Computed values

formula; symmetry; method; remark; result
monoclinic Ti5O9; C2/m, #12; PBEsol; -; total magnetic moment per formula unit 0.00 Bohr magnetons
orthorhombic KU2Te6; Immm, #71; HSE06; another spin order may be lower; total magnetic moment per formula unit 4.00 Bohr magnetons
monoclinic Ag2HgGeSe2S2; C2, #5; r2SCAN; -; net magnetic moment 0.00 μB/formula unit
tetragonal CeOCl; P4/nmm, #129; HSE06; -; magnetic moment per formula unit 1.00 μB
CrPtNi6; P4/mmm; optPBE-vdW; -; total spin moment 0.00 μB per formula unit
Co2CrGaO6; R3; HSE03; another spin order may be lower; total spin moment 3.0 μB/formula unit
KNa2Be3Sb3; P-62m; HSEsol; -; total spin moment per formula unit 0.00 μB
rhombohedral NaIO3; R3c, #161; r2SCAN; -; total spin moment 0.00 μB/formula unit
Ba6Ru2ON6; R-3; r2SCAN; -; magnetic moment 0.00 μB/formula unit
rhombohedral WCo; R-3m, #166; PBE; -; total spin moment per formula unit 0.47 μB
MnIr7; Fm-3m; optB86b-vdW; not the ground state; magnetic moment 2.32 μB/formula unit
CuAu-ordered AgInS2; -; r2SCAN; -; magnetic moment per formula unit 0.00 μB
trigonal Na4Cr5O12; P-3, #147; PBE+U; another spin order may be lower; total spin moment 10.00 μB per formula unit
Ca2CrSbO6; C2/m; HSE06; another spin order may be lower; total spin moment 3.0 μB per formula unit
rhombohedral Fe2SiO4; R3m, #160; r2SCAN; -; total spin moment 8.00 μB per formula unit
monoclinic In5P3S3; Cm, #8; r²SCAN+rVV10; -; total spin moment 0.00 μB per formula unit